First-principles data

| Compound | Symmetry | Theory | (ρλ)_max (worst transport axis) [×10⁻¹⁶ Ω m²] |
|---|---|---|---|
| CaAgZn₃ | I4mm, #107 | DFT (r2SCAN) | 12.9 |